First-principles data

* Rb5RhSeO2 (P4/mmm), neutral Se vacancy, 36-atom cell, from the pure elements: r2SCAN defect formation energy 4.44 eV
* CoPtNi2Al4 (I4/mmm), Co_Pt (q = 0) center, supercell size: 32 atoms, reference: pure elements: PBEsol defect formation energy 0.53 eV
* Cd5Zn2Se3Te4 (P1), Zn_Te (q = 0) center (site 3 of 4), supercell size: 28 atoms, reference: pure elements: HSE06 (remark: doubtful: it includes the strain energy of another functional's geometry) defect formation energy 3.46 eV
* La3Ag2Al7 (R-3m), V_La (q = 0) center (20-fold site), supercell size: 48 atoms, reference: pure elements: PBEsol defect formation energy 3.46 eV
* Ti3InN2 (P63/mmc), In_Ti (q = 0) center (6-fold site), supercell size: 48 atoms, reference: pure elements: PBEsol defect formation energy 6.88 eV
* LiLaGe2 (Pnma), V_La (q = 0) center, supercell size: 32 atoms, reference: pure elements: AM05 (remark: doubtful: it includes the strain energy of another functional's geometry) defect formation energy 3.70 eV
* CdZn5S5Se (Cm), Se_S (q = 0) center (site 3 of 5), supercell size: 36 atoms, reference: pure elements: WC (remark: doubtful: it includes the strain energy of another functional's geometry) defect formation energy 0.42 eV
* BaLa4Ti4O15 (P3c1), neutral O vacancy, O-rich: r2SCAN defect formation energy 5.89 eV
* WSeS (P-3m1), V_W (q = 0) center, Wyckoff position 2d (1/3, 2/3, 0.63), W-rich conditions: r²SCAN+rVV10 defect formation energy 5.56 eV
* In4Ga3AlP8 (Pm), V_Ga (q = 0) center (site 2 of 3), supercell size: 32 atoms, reference: pure elements: LDA (remark: doubtful: it includes the strain energy of another functional's geometry) defect formation energy 4.20 eV
* Pb6SnS3Se4 (P1), S_Pb (q = 0) center (site 1 of 6), supercell size: 28 atoms, reference: pure elements: PBEsol defect formation energy 2.26 eV
* HfZrC (P3m1), V_Hf (q = 0) center, supercell size: 27 atoms, reference: pure elements: LDA (remark: doubtful: it includes the strain energy of another functional's geometry) defect formation energy 5.16 eV
* cubic WO3, V_O (q = 0) center, O-rich: r2SCAN (remark: Another defect let the crystal relax to a form that is 32 meV per atom lower, so the crystal is unstable at 0 K, and these numbers are for the undistorted form) defect formation energy 2.10 eV
* La2Au3AgAl4 (P-4m2), neutral Al vacancy (site 1 of 3), 30-atom cell, from the pure elements: SevenNet-l3i5 (machine-learned potential) defect formation energy 1.55 eV
* β-V2N, v_N (q = 0) center, N-rich: r2SCAN defect formation energy 3.68 eV
* La4FeSb2S10 (Pbcm), neutral La vacancy, site 4d at 0.19 0.62 0.25, La-rich: r2SCAN defect formation energy 5.61 eV
* La8P3NTe4 (R-3m), La_i (q = 0) center, supercell size: 32 atoms, reference: pure elements: optB88-vdW (remark: doubtful: it includes the strain energy of another functional's geometry) defect formation energy 3.32 eV
* YGa2 (P6/mmm), neutral Ga vacancy, Ga-rich: r2SCAN defect formation energy 1.97 eV
* HfZrMoN3 (P63mc), V_N (q = 0) center (next to 3 Hf and 3 Zr), supercell size: 48 atoms, reference: pure elements: HSE06 (remark: doubtful: it includes the strain energy of another functional's geometry) defect formation energy 3.66 eV
* Ba3AlSn2O9 (P-3m1), Al_i (q = 0) center, supercell size: 30 atoms, reference: pure elements: HSE06 (remark: doubtful: it includes the strain energy of another functional's geometry) defect formation energy -4.35 eV
* FeB4O7 (P21/m), V_O (q = 0) center, 4f position, fractional coordinates 0.19, 0.52, 0.45, O-rich chemical potential: r²SCAN+U defect formation energy 6.50 eV
* YTa2Ni9 (R-3m), V_Ni (q = 0) center (10-fold site), supercell size: 36 atoms, reference: pure elements: r2SCAN defect formation energy 1.99 eV
* La2Rh3Ge (P63/mmc), V_Rh (q = 0) center, supercell size: 36 atoms, reference: pure elements: HSE06 (remark: doubtful: it includes the strain energy of another functional's geometry) defect formation energy 2.20 eV
* Cd6SSe5 (P31m), S_Se (q = 0) center (site 1 of 2), supercell size: 36 atoms, reference: pure elements: r2SCAN defect formation energy -0.11 eV
* monoclinic GdNbO4, V_Gd (q = 0) center, Gd-rich: r2SCAN defect formation energy 14.79 eV
* LaGeI (P-3m1), O_i (q = 0) center, supercell size: 24 atoms, reference: pure elements: LDA (remark: doubtful: it includes the strain energy of another functional's geometry) defect formation energy -4.15 eV
* TeO3 (P6322), V_Te (q = 0) center, 48-atom simulation cell, O-rich chemical potentials: HSE06 (remark: doubtful: it includes the strain energy of another functional's geometry) defect formation energy 9.24 eV
* SrY3In4 (P4/mmm), Sr_Y (q = 0) center (site 3 of 3), supercell size: 32 atoms, reference: pure elements: PET-OMAD-S (machine-learned potential) defect formation energy 0.53 eV
* LaScZn4 (F-43m), Zn_Sc (q = 0) center, supercell size: 24 atoms, reference: pure elements: r2SCAN defect formation energy 0.91 eV
* ZrSiC2 (P3m1), V_Si (q = 0) center, supercell size: 36 atoms, reference: pure elements: r²SCAN-L (remark: doubtful: it includes the strain energy of another functional's geometry) defect formation energy 5.75 eV
* Bi2Si3O9 (P63/m), V_O (q = 0) center, O-rich: r²SCANh defect formation energy 4.88 eV
* Pt2Cu3 (Pm), V_Pt (q = 0) center (site 1 of 4), 30-atom simulation cell, Cu-rich chemical potentials: r²SCAN+rVV10 defect formation energy 1.35 eV